Calculated properties

DFT-r2SCAN predicts that HfPd2Cu (Pmmn) has a formation energy from the elements of -0.63 eV atom⁻¹. DFT-r2SCAN predicts that Zr3Zn4In2 (C2/m) has a reflectivity at 450 nm of 41 %, a reflectivity at 550 nm of 46 %, a reflectivity at 633 nm of 50 % and a reflectivity at 650 nm of 50 %. DFT (LDA) predicts that Al₅CoY (P4/mmm) (under uniaxial strain of +2% in the [100] direction) has an electronic DOS in a window of about ±0.2 eV centered on the Fermi energy of 0.279 states/eV per atom. PBE0, of the electrons alone, at long wavelengths predicts that BeCl₂ (P2₁3) has a birefringence δ of 0.000 and a refr. index of 1.669. Experiment gives BeCl2 (phase not stated) a refractive index of 1.719 (293 K). DFT-r2SCAN gives Al₆Au₁₂Sr (R3̄m) an unscreened free-carrier plasma energy ħω_p of 5.25 eV, a minimum unscreened ħω_p over polarizations of 4.92 eV, a plasmonic quality factor −ε_1/ε_2 at 633 nm of 1.5, a solar absorptivity of the opaque material of 20 %, a visible light transmission (VLT) through a 10 nm film of 27 % and a bandwidth of hyperbolic dispersion of 0.00 eV. DFT-r2SCAN gives Ru₉VNb₂ (P4/mmm) a lightness (L*) of 85, a redness (a*) of 0.00, a CIELAB b* (+ yellow, − blue) of -3 and a C* (CIELAB color) of 3. DFT-r2SCAN predicts that ZnLa₃O₆ (Cmc2₁) has a slope of ω(P) for the highest-energy phonon of 3.5 cm-1/GPa, a Grueneisen coefficient of the highest-lying vibrational mode of 0.70 and a bulk modulus of 109 GPa. DFT-HSE06 gives C₄H₂₂Cl₃NdO₁₀ (P1̄) (remark: 4f levels left out) a calculated E_g of 6.72 eV. DFT-r2SCAN gives Pt₃Fe₅ (C2/m) a logarithmic volume derivative of the magnetic moment of 0.42 and a bulk modulus of 200 GPa. DFT-HSE06 gives Na4VO4 (P-1) a largest magnitude of the magnetisation integrated over one V-centred atomic sphere of 0.71 μ_B. DFT-r2SCAN gives Ga₂ZnAg (C2/c) a small-sphere absorption in water over the 400–700 nm range of 7.1 μm²/μm³ and a small-sphere absorption in water over the 700–1350 nm range of 2.2 μm²/μm³. r²SCAN with HSE06 band edges gives antimony on the selenium site in bytízite (Cu₃SbSe₃) (4c site at fractional coordinates (0.01, 0.25, 0.36), growth optimized for forming this defect) a charge-state 0 formation energy (E_F at the VB maximum) of 1.36 eV and a charge-state -1 formation energy (E_F at the VB maximum) of 1.47 eV. derived from AMSET without the carriers' screening of phonons (r²SCAN's bands fitted to HSE06's, with spin-orbit coupling), and from the phonons' Boltzmann equation (r²SCAN) predicts that Ag2CdGeS4 (Pna21) has a maximum p-type thermoelectric figure of merit at 900 K (κ_L scaled from 300 K) of 1.07. derived from diffusion Monte Carlo on cohesion (with LDA's fixed nodes) and from the RPA on formation and cohesion (on r²SCAN's orbitals) predicts that Li4SrP2 (R-3m) has a cohesive energy missed by the RPA of 0.11 eV atom⁻¹. DFT-HSE06 predicts that NiCuCaF₆ (P4₂nm) has a calculated E_g of 4.11 eV. DFT-HSE06 gives HfSnB₂O₆ (R3̄) a calculated minimum direct energy gap of 4.92 eV, a calculated fundamental gap including spin–orbit effects of 4.78 eV and a calculated minimum direct band gap with spin-orbit coupling of 4.84 eV.